## VCo5 (space group Cmmm)
MEAM (force field) results
cell volume (12 atoms): 133.5 Å³

## ordered BaSi$_{0.5}$Ge$_{1.5}$ (space group No. 20)
DFT (PBEsol) results
cell volume: 641.7 Å³
number of atoms in the cell: 24

## Sr$_{5}$Si$_{3}$ (space group No. 140)
DFT (PBEsol) results
cell volume: 993.7 Å³
number of formula units Z: 4

## RuCo$_{2}$Ni$_{2}$Si$_{10}$ (space group No. 160)
DFT (PBEsol) results
cell volume (hexagonal axes, Z = 3): 589.0 Å³